At the r2SCAN meta-GGA level, PdPtZn in Cm, no. 8 shows an average QTAIM charge of Pd of -0.17 e, an average QTAIM charge of Pt of -0.45 e and an average QTAIM charge of Zn of 0.63 e.